Simulation summary

Mg4SeTe3 (I-42m, tetragonal) | LDA | cell volume 485.0 Å³ | number of formula units Z 2
RaNiSi (Pnma, orthorhombic) | r2SCAN | cell volume 314.6 Å³ | number of atoms in the cell 12
tricalcium dibismuthide (Ca3Bi2) (P-3m1, trigonal) | HSE12s (remark: doubtful: it relaxed to a cell whose proportions differ from the given one's by over 8%) | cell volume (Z = 1) 180.2 Å³
Ta4NbW5 (P4/mmm, tetragonal) | r2SCAN | cell volume 168.1 Å³ | number of formula units Z 1
Cd3SeS2 (Cmc21, orthorhombic) | PET-OMat-S (machine-learned potential) | cell volume (24 atoms) 656.6 Å³ | volume per atom 27.36 Å³
ZrC (R3m) | PBE | cell volume (hexagonal axes) 161.3 Å³ | number of atoms in the cell 12
BaIn2Se4 (I422, tetragonal) | r2SCAN | cell volume 446.1 Å³ | number of formula units Z 2
YCoSi (P4/nmm, tetragonal) | r2SCAN | cell volume 104.0 Å³ | number of formula units Z 2
monoclinic Lu2O3 (C2/m) | r2SCAN+rVV10 | cell volume (30 atoms) 381.6 Å³
NbSi5Mo2Ru4 (I4/mmm, tetragonal) | r2SCAN | cell volume (Z = 2) 322.1 Å³
Bi2GaTe3Cl3 (P31m, trigonal) | r2SCAN+rVV10 | cell volume 281.0 Å³ | number of formula units Z 1 | volume per atom 31.22 Å³
RhPd8 (I4/mmm, tetragonal) | r2SCAN | cell volume (Z = 2) 267.2 Å³
Be2Br3Cl (Cm, monoclinic) | rev-vdW-DF2 | cell volume 301.4 Å³ | number of formula units Z 2
YCO (C2/m, monoclinic) | optPBE-vdW | cell volume (Z = 4) 173.2 Å³
In2Ga5AlN8 (P3m1, trigonal) | PBEsol | cell volume 195.8 Å³ | number of formula units Z 1 | volume per atom 12.24 Å³
Ag2HgGeTe4 (Pmn21, orthorhombic) | r2SCAN+rVV10 | cell volume 505.4 Å³ | number of atoms in the cell 16 | volume per atom 31.59 Å³
CuMnAs (P4/nmm, tetragonal) | CHGNet 0.3.0 (machine-learned potential) (remark: not the ground state) | cell volume 85.83 Å³ | number of formula units Z 2 | volume per atom 14.30 Å³
Fe7Co11 (Cmmm, orthorhombic) | r2SCAN | cell volume 407.5 Å³ | number of atoms in the cell 36
Cu3BS4 (I-42m, tetragonal) | r2SCAN | cell volume 250.6 Å³ | number of formula units Z 2
In3PAs2 (P-3m1, trigonal) | vdW-DF | cell volume (6 atoms) 149.0 Å³
NbCo4Al5 (P4/mmm, tetragonal) | r2SCAN | cell volume 123.1 Å³ | number of formula units Z 1
MgCd5 (P-62m, hexagonal) | PET-OMAD-S (machine-learned potential) (remark: doubtful: it relaxed to a cell whose proportions differ from the given one's by over 8%) | cell volume (6 atoms) 123.0 Å³
MnP-type nickel monogermanide | rev-vdW-DF2 | cell volume 111.3 Å³ | number of formula units Z 4 | volume per atom 13.91 Å³
vysotskite (palladium monosulfide) (P42/m, tetragonal) | RPBE | cell volume 292.3 Å³ | number of formula units Z 8
KCuS (P63/mmc) | MACE-MPA-0 (machine-learned potential) | cell volume (Z = 2) 134.7 Å³ | volume per atom 22.46 Å³
Ce2In (P63/mmc, hexagonal) | r2SCAN | cell volume 182.0 Å³ | number of formula units Z 2
B2 CoAl (Pm-3m) | PBEsol | cell volume 22.49 Å³ | number of formula units Z 1
Li2SbOF5 (P31) | MACE-MPA-0 (machine-learned potential) | cell volume (27 atoms) 320.7 Å³
GdSc2Se4 (P2/m) | r2SCAN+rVV10 | cell volume (Z = 1) 170.9 Å³
ZrO(NO2)2 (Imm2, orthorhombic) | r2SCAN+rVV10 | cell volume 218.2 Å³ | number of formula units Z 2
Ti3VO8 (C222) | r2SCAN+U | cell volume 275.0 Å³ | number of formula units Z 2
In2Al3As2Sb3 (R3m, rhombohedral) | PBEsol | cell volume (hexagonal axes, 30 atoms) 861.2 Å³ | volume per atom 28.71 Å³